Calculated properties

Lu₂ZrRh₃ in P-3m1 was studied in PBE, where its cell volume equals 112.0 Å³ and its number of formula units Z equals 1.
Rb₇V₂Cl₁₁ in C2/m was studied in r²SCAN+U, where its cell volume (Z = 2) equals 1168 Å³ and its volume per atom equals 29.20 Å³.
Within PBEsol, CaAuCuGe₂ in I-4m2 is found to have a cell volume (10 atoms) of 185.2 Å³ and a volume per atom of 18.52 Å³.
Y2O(O2)2 in P1 was studied in r²SCAN+rVV10, where its cell volume equals 89.04 Å³ and its number of atoms in the cell equals 7.
Within r²SCAN, InNb₂S₄ in Imm2 is found to have a cell volume (14 atoms) of 311.1 Å³.
Within r²SCAN+rVV10, monoclinic nickel diphosphide is found to have a cell volume (12 atoms) of 174.1 Å³.
Within r²SCAN, AgBeAsO₄ in I-4 is found to have a cell volume (Z = 2) of 175.6 Å³.
Within PBEsol, K2PtCl6-type Rb₂WCl₆ is found to have a cell volume (36 atoms) of 956.7 Å³.
MgAlSiN3 in P21 was studied in r²SCAN, where its cell volume equals 126.4 Å³, its number of atoms in the cell equals 12 and its volume per atom equals 10.53 Å³.
AlSb (aluminum antimonide) in Cmcm was studied in PET-OMAD-S (machine-learned potential), where its cell volume (Z = 4) equals 185.1 Å³ and its volume per atom equals 23.13 Å³.
Li₂Ca₃AgSb₃ in Amm2 was studied in r²SCAN, where its cell volume equals 447.7 Å³ and its number of formula units Z equals 2.
Within PBEsol, ZrSc₃N₄ in Pm-3m is found to have a cell volume of 90.48 Å³ and a number of formula units Z of 1.
TiMo₇ in C2/m was studied in r²SCAN, where its cell volume equals 250.4 Å³ and its number of formula units Z equals 2.
NaAg₂GeSi in I4mm was studied in PBEsol, where its cell volume (Z = 2) equals 194.0 Å³.
Ag₃AlP₂ in Ibam was studied in r²SCAN+rVV10, where its cell volume (Z = 4) equals 469.2 Å³.
Within HSE06, MgCrMn₂B₄ in Pmmm is found to have a cell volume (Z = 1) of 70.51 Å³ and a volume per atom of 8.814 Å³.